Simulation summary

Compound	Space group	Case	Theory	Remark	Result
CsNO<sub>2</sub>	P3<sub>1</sub>21	cesium vacancy defect, host decomposition products as atomic reservoirs	r²SCAN with HSE06 band edges	further charges may be stable	formation energy with Fermi level at valence band top (charge 0) 2.33 eV; formation energy with Fermi level at valence band top (charge -1) 4.27 eV
Ba4SeS3	Cmmm	interstitial H, in the growth that favours it most	r²SCAN+rVV10 with HSE06 band edges	-	formation energy with Fermi level at valence band top (charge +1) -0.28 eV; formation energy with Fermi level at valence band top (charge -1) 3.59 eV
rhombohedral DyOF	-	interstitial dysprosium, defect formation energy minimized over growth conditions	r²SCAN with HSE06 band edges	-	formation energy with Fermi level at valence band top (charge +3) -8.57 eV; formation energy with Fermi level at valence band top (charge +2) -4.39 eV; formation energy with Fermi level at valence band top (charge +1) 0.16 eV; formation energy with Fermi level at valence band top (charge 0) 5.63 eV; formation energy with Fermi level at valence band top (charge -1) 11.46 eV
WO(P2O7)	C2/m	S on O's site, site 4i at 0.01 0 0.76, in the growth that favours it most	r²SCAN+rVV10 with HSE06 band edges	further charges may be stable	formation energy with Fermi level at valence band top (charge +2) -1.42 eV; formation energy with Fermi level at valence band top (charge 0) 0.55 eV
Ag2InAlO4	P-3m1	F on O's site, site 2d at 1/3 2/3 0.09, in equilibrium with the phases into which the crystal would decompose	r²SCAN with HSE06 band edges	-	formation energy with Fermi level at valence band top (charge +1) -0.12 eV; formation energy with Fermi level at valence band top (charge 0) 1.87 eV
orthorhombic BiB<sub>3</sub>O<sub>6</sub>	-	oxygen vacancy defect, Wyckoff site 4a, (x, y, z) = (0.21, 0.31, 0.54), atomic chemical potentials minimizing the defect formation energy	r²SCAN with HSE06 band edges	-	formation energy with Fermi level at valence band top (charge +2) -4.55 eV; formation energy with Fermi level at valence band top (charge +1) -0.88 eV; formation energy with Fermi level at valence band top (charge 0) 2.53 eV; formation energy with Fermi level at valence band top (charge -1) 7.27 eV; formation energy with Fermi level at valence band top (charge -2) 12.08 eV
2H-MoS<sub>2</sub>	-	substitutional phosphorus on the sulfur site, defect formation energy minimized over growth conditions	r²SCAN+rVV10 with HSE06 band edges	-	formation energy with Fermi level at valence band top (charge 0) 1.30 eV; formation energy with Fermi level at valence band top (charge -1) 1.39 eV
olivine-type Ca<sub>2</sub>SiSe<sub>4</sub>	-	substitutional bromine on the selenium site, 4c site at fractional coordinates (0.41, 0.25, 0.25), growth optimized for forming this defect	r²SCAN+rVV10 with HSE06 band edges	-	formation energy with Fermi level at valence band top (charge +1) -0.64 eV; formation energy with Fermi level at valence band top (charge 0) 1.62 eV; formation energy with Fermi level at valence band top (charge -1) 4.34 eV
stannite CuZn2GaSe4	I-42m	Zn vacancy, in the growth that favours it most	r²SCAN with HSE06 band edges	further charges may be stable	formation energy with Fermi level at valence band top (charge +2) 2.67 eV; formation energy with Fermi level at valence band top (charge -1) 1.99 eV; formation energy with Fermi level at valence band top (charge -2) 2.39 eV
ZnRh<sub>2</sub>Se<sub>4</sub>	Fd-3m	substitutional fluorine on the selenium site, defect formation energy minimized over growth conditions	r²SCAN with HSE06 band edges	further charges may be stable	formation energy with Fermi level at valence band top (charge +1) 0.87 eV; formation energy with Fermi level at valence band top (charge 0) 1.96 eV
Cd4ZnS5	R3m	interstitial H, in the growth that favours it most	r²SCAN with HSE06 band edges	-	formation energy with Fermi level at valence band top (charge +1) 0.16 eV; formation energy with Fermi level at valence band top (charge -1) 3.75 eV
MgNH	P6/m	Mg vacancy, site 6j at 0.07 0.43 0, in equilibrium with the phases into which the crystal would decompose	r²SCAN with HSE06 band edges	-	formation energy with Fermi level at valence band top (charge +2) 0.69 eV; formation energy with Fermi level at valence band top (charge +1) 1.89 eV; formation energy with Fermi level at valence band top (charge -1) 6.43 eV; formation energy with Fermi level at valence band top (charge -2) 8.41 eV
Cu2MgSiSeS3	Cm	S on Se's site, in the growth that favours it most	r²SCAN with HSE06 band edges	-	formation energy with Fermi level at valence band top (charge 0) -0.05 eV; formation energy with Fermi level at valence band top (charge -1) 3.00 eV; formation energy with Fermi level at valence band top (charge -2) 5.60 eV
Sr<sub>3</sub>AlP<sub>3</sub>	Cmce	interstitial phosphorus, defect formation energy minimized over growth conditions	r²SCAN+rVV10 with HSE06 band edges	-	formation energy with Fermi level at valence band top (charge -1) 3.08 eV
monoclinic Ga<sub>2</sub>O<sub>3</sub>	-	interstitial titanium, defect formation energy minimized over growth conditions	r²SCAN with HSE06 band edges	further charges may be stable	formation energy with Fermi level at valence band top (charge 0) 6.38 eV
HP2-SiS2	P21/c	N on S's site, site 4e at 0.41 0.14 0.58, in the growth that favours it most	r²SCAN with HSE06 band edges	-	formation energy with Fermi level at valence band top (charge +1) 1.57 eV; formation energy with Fermi level at valence band top (charge 0) 2.44 eV; formation energy with Fermi level at valence band top (charge -1) 3.73 eV
C<sub>14</sub>H<sub>6</sub>K<sub>2</sub>O<sub>18</sub>Tb<sub>2</sub>	P-1	carbon vacancy defect, chemical potentials from equilibrium with the compound's decomposition products, position 2i, (x, y, z) = (0.47, 0.66, 0.96)	r²SCAN+rVV10 with HSE06 band edges	further charges may be stable	formation energy with Fermi level at valence band top (charge +2) 1.31 eV; formation energy with Fermi level at valence band top (charge +1) 0.55 eV; formation energy with Fermi level at valence band top (charge 0) 1.54 eV
Ga<sub>2</sub>SiS	I-42d	silicon vacancy defect, defect formation energy minimized over growth conditions	r²SCAN with HSE06 band edges	further charges may be stable	formation energy with Fermi level at valence band top (charge +4) 1.39 eV; formation energy with Fermi level at valence band top (charge +3) 1.45 eV; formation energy with Fermi level at valence band top (charge +2) 1.12 eV; formation energy with Fermi level at valence band top (charge +1) 1.64 eV; formation energy with Fermi level at valence band top (charge 0) 1.78 eV; formation energy with Fermi level at valence band top (charge -1) 3.02 eV
Sb<sub>2</sub>F<sub>7</sub>	P2<sub>1</sub>/m	interstitial hydrogen, defect formation energy minimized over growth conditions	r²SCAN+rVV10 with HSE06 band edges	-	formation energy with Fermi level at valence band top (charge +1) -1.66 eV; formation energy with Fermi level at valence band top (charge -1) 4.53 eV
AgCuGa<sub>2</sub>O<sub>4</sub>	P-6m2	substitutional fluorine on the oxygen site, Wyckoff site 2g, x = 0, y = 0, z = 0.18, growth conditions minimizing the defect's E<sub>form</sub>	r²SCAN with HSE06 band edges	-	formation energy with Fermi level at valence band top (charge +1) 0.25 eV; formation energy with Fermi level at valence band top (charge 0) 1.83 eV
topaz-type Al<sub>2</sub>GeO<sub>4</sub>F<sub>2</sub>	-	oxygen vacancy defect, 4c site at fractional coordinates (0.03, 0.25, 0.28), growth optimized for forming this defect	r²SCAN with HSE06 band edges	further charges may be stable	formation energy with Fermi level at valence band top (charge +2) -3.32 eV; formation energy with Fermi level at valence band top (charge +1) -0.80 eV; formation energy with Fermi level at valence band top (charge 0) 1.66 eV
Sb<sub>4</sub>(P<sub>2</sub>Se<sub>6</sub>)<sub>3</sub>	P2<sub>1</sub>/c	substitutional oxygen on the selenium site, crystallographic site 4e at (0.43, 0.14, 0.38), synthesis conditions most favoring the defect	r²SCAN+rVV10 with HSE06 band edges	further charges may be stable	formation energy with Fermi level at valence band top (charge +1) 0.60 eV; formation energy with Fermi level at valence band top (charge 0) 0.64 eV; formation energy with Fermi level at valence band top (charge -2) 3.94 eV
sinnerite (Cu<sub>6</sub>As<sub>4</sub>S<sub>9</sub>)	-	substitutional iron on the arsenic site, Wyckoff site 1a, (x, y, z) = (0.87, 0.29, 0.37), atomic chemical potentials minimizing the defect formation energy	r²SCAN with HSE06 band edges	further charges may be stable	formation energy with Fermi level at valence band top (charge -1) 1.48 eV; formation energy with Fermi level at valence band top (charge -2) 2.29 eV; formation energy with Fermi level at valence band top (charge -3) 3.77 eV
Ag<sub>2</sub>ZnSiS<sub>4</sub>	Pc	substitutional lithium on the zinc site, defect formation energy minimized over growth conditions	r²SCAN with HSE06 band edges	-	formation energy with Fermi level at valence band top (charge +1) 0.97 eV; formation energy with Fermi level at valence band top (charge 0) 0.96 eV; formation energy with Fermi level at valence band top (charge -1) 1.13 eV
MgGa<sub>4</sub>O<sub>7</sub>	C2/c	interstitial magnesium, defect formation energy minimized over growth conditions	r²SCAN with HSE06 band edges	further charges may be stable	formation energy with Fermi level at valence band top (charge +2) -5.50 eV; formation energy with Fermi level at valence band top (charge +1) -1.15 eV; formation energy with Fermi level at valence band top (charge 0) 3.32 eV
Sc<sub>2</sub>GeSe<sub>4</sub>	Fd-3m	substitutional magnesium on the scandium site, defect formation energy minimized over growth conditions	r²SCAN+rVV10 with HSE06 band edges	-	formation energy with Fermi level at valence band top (charge 0) 0.31 eV; formation energy with Fermi level at valence band top (charge -1) 0.33 eV
La2O2Se	P-3m1	F on Se's site, in the growth that favours it most	r²SCAN with HSE06 band edges	further charges may be stable	formation energy with Fermi level at valence band top (charge +1) -2.27 eV; formation energy with Fermi level at valence band top (charge -1) 4.64 eV
β-Si3N4	P63/m	interstitial Ta, in the growth that favours it most	r²SCAN with HSE06 band edges	-	formation energy with Fermi level at valence band top (charge -1) 12.99 eV; formation energy with Fermi level at valence band top (charge -2) 19.39 eV
LiTaO<sub>3</sub>	Pnma	oxygen vacancy defect, 4c site at fractional coordinates (0.39, 0.25, 0.69), growth optimized for forming this defect	r²SCAN with HSE06 band edges	further charges may be stable	formation energy with Fermi level at valence band top (charge +2) -5.55 eV; formation energy with Fermi level at valence band top (charge +1) -1.78 eV; formation energy with Fermi level at valence band top (charge 0) 2.27 eV
Lu2ZrO5	Cmcm	Hf on Lu's site, in the growth that favours it most	r²SCAN with HSE06 band edges	-	formation energy with Fermi level at valence band top (charge +1) -4.48 eV
Cu<sub>2</sub>B<sub>2</sub>SeS<sub>3</sub>	C2	substitutional holmium on the copper site, defect formation energy minimized over growth conditions	r²SCAN with HSE06 band edges	further charges may be stable	formation energy with Fermi level at valence band top (charge +2) 2.24 eV; formation energy with Fermi level at valence band top (charge +1) 3.73 eV; formation energy with Fermi level at valence band top (charge 0) 5.28 eV; formation energy with Fermi level at valence band top (charge -1) 7.70 eV; formation energy with Fermi level at valence band top (charge -2) 10.02 eV
majindeite (Mg<sub>2</sub>Mo<sub>3</sub>O<sub>8</sub>)	-	oxygen vacancy defect, 6c site at fractional coordinates (0.49, 0.51, 0.58), growth optimized for forming this defect	r²SCAN with HSE06 band edges	-	formation energy with Fermi level at valence band top (charge +2) -0.30 eV; formation energy with Fermi level at valence band top (charge +1) 1.09 eV; formation energy with Fermi level at valence band top (charge 0) 2.76 eV; formation energy with Fermi level at valence band top (charge -1) 5.37 eV; formation energy with Fermi level at valence band top (charge -2) 9.12 eV